{"compound": "Au1 Ca2 Pd3 Sn4", "space_group": "P-4m2, no. 115", "method": "r2SCAN", "spectral extent of optical hyperbolicity [eV]": 0.00, "interband ε2 averaged over 800–2500 nm": 32}